Compound, Symmetry, Case, Method, Calculated band gap Eg [eV]
Zr2AuZn, P4/mmm, -, HSE06, 0.00
Sr2LaAlO5, Ima2, -, HSE06, 5.53
In₇Te₁₀, R32, -, HSE06, 1.72
UCu₂KBr₈, P-1, -, HSE06, 0.14
Be₃Zn₄Se₃Te₄, R3m, -, PBEsol, 0.86
Cu₂Ge₂As₃P, C2, -, r2SCAN, 0.00
Cd₂Ge₂Sb₃P, C2, with the lattice vectors of Zn₂Ge₂Sb₃P, HISS+SOC, 1.05
Cu2ZnSnS3Se, Cc, -, SG4, 0.00